Simulation summary

LaRhAs (space group P6̄m2, hexagonal); r2SCAN; intraband plasma frequency 4.26 eV; RMS Fermi velocity 4.86 ×10⁵ m/s; bulk resistivity × electron mean free path 14.0 ×10⁻¹⁶ Ω m²; plasma frequency along the direction where it is lowest 2.22 eV; largest principal plasma frequency 4.98 eV; product of resistivity and electron mean free path along the most favourable axis 10.8 ×10⁻¹⁶ Ω m²
BaNiCo₂F₈ (space group P1̄, triclinic); r²SCAN+U; Ba 5p PDOS per atom integrated over occupied states 5.9; Ba 5p-band center vs. VBM (occupied states) -10.43 eV; Ni 3d PDOS per atom integrated over occupied states 8.1; Ni 3d-band center vs. VBM (occupied states) -2.42 eV; Co 3d PDOS per atom integrated over occupied states 7.1; Co 3d-band center vs. VBM (occupied states) -2.26 eV
PbSi4O9 (space group C2); PBEsol; lowest zone-centre optic mode frequency (negative when imaginary) 56.26 cm⁻¹; ⟨ε∞⟩ 3.545; isotropically averaged refractive index n(λ → ∞) 1.883
Y₂RuAu (space group Fm3̄m, cubic); r2SCAN; unscreened free-carrier plasma energy ħω_p 5.56 eV; lowest plasmon frequency 11.18 eV; −ε′/ε″ (633 nm) 0.26; solar-weighted absorptance of an optically thick sample 39 %; VLT (10 nm film) 34 %; avg. Im ε_inter for λ from 800 to 2500 nm 31
LaMg3 (space group Fm-3m), neutral La vacancy, La-rich; r2SCAN; defect formation enthalpy ΔHf 0.99 eV
Ta2VSi2Ge (space group Cmmm); HSE06; mean density of states in a window of roughly ±0.2 eV centred on EF 0.391 states/eV per atom
La₂InSi₂ (space group Pbam, orthorhombic); r2SCAN; mean Bader effective charge QB of La 1.35 e; mean Bader effective charge QB of In -0.55 e; mean Bader effective charge QB of Si -1.08 e
V₂CrB₂ (space group P4/mbm, tetragonal); r2SCAN; Curie point temperature 309 K; width of the magnon spectrum 386 meV
InAlS2 (space group I4/mcm); PBEsol; E_f -0.84 eV/atom
RbCaSb (space group P4/nmm, tetragonal); Boltzmann equation in r²SCAN; proportion of κL due to wave-like phonon tunnelling at 300 K (Boltzmann equation, r2SCAN) 4.02 %; ratio of largest to smallest principal lattice thermal conductivity at 300 K from the phonon Boltzmann equation at the r²SCAN level 1.82; lowest directional κL at 300 K (r2SCAN) 0.93 W/m-K; average relative linewidth ⟨Γ/ω⟩ at 300 K from the r2SCAN phonon Boltzmann equation 3.00 %; directionally averaged lattice thermal conductivity κL at 300 K from the r2SCAN phonon BTE 1.44 W/m-K
BaAgGaF6 (space group P312); r2SCAN (remark: signs depend on the cell's orientation); SHG coefficient d22 0.11 pm/V
Y₃ScIn₄ (space group P4/mmm, tetragonal); r2SCAN; calculated electronic band gap 0.00 eV